DFT results

crystal, symmetry, theory, result
intermetallic TaRh2Cu, Fm-3m, DFT (LDA), unit cell volume 218.8 Å³; number of atoms in the cell 16
zinc-blende SiGe, F-43m, DFT (LDA), unit cell volume 166.0 Å³; number of formula units Z 4
KLiCu2Te2 (potassium lithium copper telluride), P-3m1, r²SCAN+rVV10, unit cell volume 136.3 Å³; number of formula units Z 1
ZrPtSe4, P-3m1, PBE+D3(BJ), unit cell volume (Z = 1) 133.4 Å³; volume per atom 22.23 Å³
MgZnTe2, Pmn21, r²SCAN+rVV10, unit cell volume 245.4 Å³; number of formula units Z 2
MgZn3S4, P3m1, vdW-DF-cx, unit cell volume 167.0 Å³; number of formula units Z 1
NaCaP (sodium calcium phosphide), Pnma, r²SCAN+rVV10, unit cell volume 270.6 Å³; number of atoms in the cell 12; volume per atom 22.55 Å³
SnGe2Te3, Immm, DFT (r2SCAN), unit cell volume (Z = 2) 341.7 Å³
K3CmBr6, P2_1/c, r²SCAN+rVV10, unit cell volume (20 atoms) 704.4 Å³; volume per atom 35.22 Å³
AsBa3H3Mg3Sb2, R3, hybrid DFT (HSE06), "unit cell volume (hexagonal axes, Z = 3) 884.7 Å³"
BaSrInVO6, F-43m, AM05, unit cell volume (Z = 4) 517.6 Å³; volume per atom 12.94 Å³
V3Hf2Ta3C8 (vanadium hafnium tantalum carbide), Pm, DFT (PBE), unit cell volume (Z = 1) 173.4 Å³